Within PET-OMat-S (machine-learned potential), monoclinic PtAu3Pd3Al (C2/c) is found to have a cell volume V (32 atoms) of 514.0 Å³.

monoclinic MgAlPO5 (P2_1/c) was studied in GGA-PBEsol, where its unit cell volume equals 399.9 Å³, its number of atoms in the cell equals 32 and its volume per atom equals 12.50 Å³.

orthorhombic FeCr2Cl6 (Pnnm) was studied in r²SCAN+U, where its unit-cell volume equals 405.4 Å³ and its number of atoms in the cell equals 18.

Within MACE-MPA-0 (machine-learned potential), WC-type zirconium monotelluride is found to have a unit cell volume of 46.88 Å³, a number of formula units Z of 1 and a volume per atom of 23.44 Å³.

Within r²SCAN, orthorhombic NaAg(NO2)2 (silver sodium nitrite) (Pmm2) is found to have a cell volume (8 atoms) of 106.7 Å³.

Within r²SCAN, triclinic KSO4 (P-1) is found to have a conventional cell volume of 179.4 Å³ and a number of atoms in the cell of 12.

Ba3PtAu2Sb3 (R32) was studied in r²SCAN, where its unit cell volume (hexagonal axes, 27 atoms) equals 836.3 Å³.

monoclinic La5Pb2O12 (C2/m) was studied in HSE, where its conventional cell volume (Z = 2) equals 620.1 Å³ and its volume per atom equals 16.32 Å³.

Within r²SCAN, aurivilliusite (Hg2OI) is found to have a volume of the unit cell of 835.8 Å³ and a number of atoms in the cell of 32.

Within GGA-PBEsol, rhombohedral MgCdSn2O6 (R3) is found to have a unit cell volume (hexagonal axes) of 364.0 Å³ and a number of formula units Z of 3.

rhombohedral Ge2Pb7C (R3m) was studied in HSE, where its unit cell volume (hexagonal axes) equals 980.4 Å³ and its number of atoms in the cell equals 30.

Within r²SCAN, rhombohedral CaZn3SeTe3 (R3m) is found to have a conventional cell volume (hexagonal axes, Z = 3) of 726.8 Å³.

tetragonal Pd5Ag4Zn (P4/mmm) was studied in r²SCAN, where its cell volume equals 156.2 Å³ and its number of formula units Z equals 1.

Within GGA-PBE, trigonal HgAsO3 (P-31m) is found to have a cell volume of 164.3 Å³ and a number of atoms in the cell of 10.

cubic Mg6TiO8 (Fm-3m) was studied in LDA+U, where its conventional cell volume (60 atoms) equals 581.6 Å³.

hexagonal GaAs (gallium arsenide) (P6_3/mmc) was studied in GGA-PBE, where its volume of the conventional unit cell (4 atoms) equals 79.91 Å³ and its volume per atom equals 19.98 Å³.

Ti3Sn (Cmcm) was studied in PET-MAD-S 1.6 (machine-learned potential), where its volume of the conventional unit cell (Z = 4) equals 287.6 Å³.

tetragonal ScIr4In4 (I-4m2) was studied in r²SCAN, where its cell volume (36 atoms) equals 653.4 Å³.

Within r²SCAN+D3(BJ), monoclinic InGa5Se6 (Cm) is found to have a volume of the unit cell of 607.4 Å³ and a number of atoms in the cell of 24.

Within MACE-MPA-0 (machine-learned potential), MgLaRhSi2 (I-4m2) is found to have a conventional cell volume of 189.7 Å³, a number of atoms in the cell of 10 and a volume per atom of 18.97 Å³.

trigonal Tl2CuNiCl6 (P-3m1) was studied in r²SCAN, where its conventional cell volume equals 238.7 Å³ and its number of atoms in the cell equals 10.

Within r²SCAN, rhombohedral Y3O (R-3c) is found to have a cell volume V (hexagonal axes, Z = 6) of 559.2 Å³.

Within HSEsol, AuLiCuPSe4 (I-4) is found to have a unit cell volume of 345.1 Å³ and a number of atoms in the cell of 16.

orthorhombic Pt3Ni2Al (Cmmm) was studied in GGA-PBEsol, where its volume of the conventional unit cell equals 317.2 Å³ and its number of formula units Z equals 4.